Q: What does PBEsol give for HgS (P42/mnm)?
A: The E − E(P3m1) is 27.28 meV atom⁻¹.